r2SCAN run on YMg9Zn3 [#12] finished: Y 4d partial density of states at the Fermi level per eV per Y atom = 0.99, Zn 3d partial density of states at the Fermi level per eV per Zn atom = 0.004
r2SCAN run on ZrNiAl3 [Pnma] finished: calculated band-gap energy = 0.00 eV
r2SCAN run on Hf4Rh5In [P4/mmm] finished: hyperbolic window width = 0.00 eV, average interband ε₂ between 800 and 2500 nm = 24
r2SCAN run on GaAlSe3 [#9] finished: Kurtz–Perry effective second-harmonic generation coefficient d_KP = 29.7 pm/V, largest second-harmonic generation d coefficient for all-parallel polarisations = 55.5 pm/V, Miller's delta = 0.201 pm/V
HSE06 run on NiSbSe4 [#10] finished: magnitude of the largest Ni magnetic moment within atomic spheres = 1.01 Bohr magnetons
PET-OMat-S (machine-learned potential) run on ordered RuGe0.5Sn0.5 [#123] finished: elastic stiffness c44 = 29.80 GPa, ν_H = 0.372, v_L (polycrystal) = 4.877 km s⁻¹, polycrystalline transverse sound velocity = 2.199 km s⁻¹, Debye temperature from elastic constants = 296.0 K
r2SCAN+rVV10 run on ilmenite nickel titanium trioxide, substitutional Pb on the Ni site, 1 out of 8 (remark: not the ground state; doubtful: it includes the strain energy of another functional's geometry) finished: energy of substitution = 1.71 eV
r2SCAN+rVV10 run on C13H19NO2 [#9] finished: distance to the convex hull = 130 meV per atom, cohesive energy E_c = 4.64 eV atom⁻¹, mass per unit volume = 1.31 g/cm³
r2SCAN run on Zn2In3Ga4 [#2] finished: unscreened free-electron (Drude) plasma energy = 7.50 eV, lowest principal unscreened plasma frequency = 6.22 eV, energy of the lowest plasmon mode = 12.09 eV, plasmonic FOM (−Re ε/Im ε) at 633 nm = 0.72, total solar absorptance of an opaque surface = 20 %, visible light transmittance of a 10 nm film = 10 %
WC run on KLiZrF6 [#149] finished: formation energy per atom = -3.50 eV atom⁻¹
r2SCAN run on Rb3LaNp2O9 [#164] finished: formation energy per atom = -2.93 eV atom⁻¹
r2SCAN+rVV10 with HSE06 band edges run on Cd4TeSe3 [Pmm2], In on Cd's site, site 1a at 0 0 0 finished: donor level (+1/0) above E_v = 1.27 eV, donor level (+1/0) below E_c = 0.01 eV